First-principles data

According to r2SCAN+rVV10, the (01-13) surface of SnSb4Se4 (P-3m1) has a work function φ of 4.41 eV.
At the r²SCAN level, the Nb3As (130) surface (P42/n, no. 86) shows a work function φ of 3.74 eV.
At the r2SCAN+rVV10 level, the (013) surface of CsGaP (Immm) shows a work function φ of 2.96 eV.
At the r²SCAN level, the La2YRhAl3Si2 (031) surface (Amm2, no. 38) (Al-terminated, with LaY beneath) shows a work function φ of 2.50 eV.
According to r²SCAN, the NbRuB (101) surface (Pmma, no. 51) has a work function φ of 3.94 eV.
According to r²SCAN, the MgTaCoIr (100) surface (F-43m, no. 216) (MgTa-terminated, with CoIr beneath) has a work function φ of 3.95 eV.
According to r²SCAN, the CrFe3Al2 (021) surface (Cmmm, no. 65) (Al-terminated, with Fe beneath) has a work function φ of 4.49 eV.
At the r²SCAN level, the ThCr2Si2-type LaCo2Si2 (001) surface (terminated by half a layer of La, with Si beneath) shows a work function φ of 1.76 eV.
According to r²SCAN, the CaLaPtCu (011) surface (Amm2, no. 38) (Ca-terminated, with Pt beneath) has a work function φ of 2.51 eV.
At the HSE level, the Y3PdCu2 (110) surface (P4/mmm, no. 123) (7.3 Å thin film) shows a work function φ of 3.18 eV.
According to r²SCAN, the Gd4MgRh (111) surface (F-43m, no. 216) (terminated by 3 Gd, with Mg beneath) has a work function φ of 2.95 eV.
According to HSE, the CaIr2RhAl4 (10-10) surface (R-3m, no. 166) (4.9 Å thin film) has a work function φ of 3.74 eV.
At the r2SCAN+rVV10 level, the Hg8In (110) surface (C2/m, no. 12) shows a work function φ of 4.23 eV.
At the r²SCAN level, the Fe6GeSi (101) surface (P4/mmm, no. 123) (terminated by half a layer of Fe, with GeSi, 2 Fe and 2 Fe beneath) shows a work function φ of 4.21 eV.
At the r2SCAN+rVV10 level, the Ti2RuIr (110) surface (Fm-3m, no. 225) shows a work function φ of 4.62 eV.
At the r²SCAN level, the (111) surface of Ru2MnGe (Fm-3m) (ending in half a plane of Ru over Ge) shows a work function φ of 4.36 eV.
According to r²SCAN, the UV2Al20 (110) surface (Fd-3m, no. 227) (terminated by 5 Al, with UVAl5 beneath) has a work function φ of 4.39 eV.
According to r²SCAN, the C15 CaAl2 (210) surface (Fd-3m, no. 227) has a work function φ of 3.40 eV.
At the GGA-PBEsol level, the (100) surface of YFePdSi2 (I-4m2) (9.9 Å film) shows a work function φ of 4.26 eV.
At the r²SCAN level, the (0001) surface of MnNi4Ga3 (R-3m) (ending in half a plane of Ga over Ni) shows a work function φ of 4.64 eV.
At the HISS+SOC level, the TiPdSi (010) surface (Pnma, no. 62) (3.7 Å thin film) shows a work function φ of 4.61 eV.
According to r2SCAN+rVV10, the (100) surface of Ni5Zn2As (I4/mmm) (7.2 Å film) has a work function φ of 4.77 eV.
At the r²SCAN level, the La4CoSnBi (110) surface (Cmcm, no. 63) (terminated by half a layer of Co, with Bi beneath) shows a work function φ of 3.21 eV.
According to r2SCAN+rVV10, the (10-11) surface of Sr14Sn3As12 (R3) (ending in Sr over As) has a work function φ of 3.78 eV.
According to r²SCAN, the (010) surface of Y3Au4Ga2 (C2/m) (6.8 Å film) has a work function φ of 4.13 eV.
At the GGA-PBEsol level, the TiTa3Nb2 (110) surface (Cmmm, no. 65) shows a work function φ of 3.96 eV.
According to r²SCAN, the Cu9Au5 (710) surface (C2/m, no. 12) has a work function φ of 4.93 eV.
According to GGA-PBEsol, the (010) surface of Pd3Ag2Sn (Cmmm) (12.3 Å film) has a work function φ of 4.57 eV.
According to r²SCAN, the SrMg2Au (100) surface (Cmcm, no. 63) (SrMg2Au-terminated, with SrMg2Au beneath) has a work function φ of 3.13 eV.
At the HSE level, the (100) surface of TiTa (P4/nmm) (14.7 Å film) shows a work function φ of 3.48 eV.
At the r²SCAN level, the LaYAg2Sn2 (0001) surface (P3m1, no. 156) (Ag-terminated, with Sn beneath) shows a work function φ of 4.93 eV.
At the r²SCAN level, the LaMg4Rh (100) surface (Pmma, no. 51) (terminated by half a layer of Mg, with LaMgRh beneath) shows a work function φ of 3.20 eV.